Simulation summary

At the hybrid DFT (HSE06) level, TiMoGe2 in Imm2 shows a unit-cell volume of 121.0 Å³ and a number of formula units Z of 2.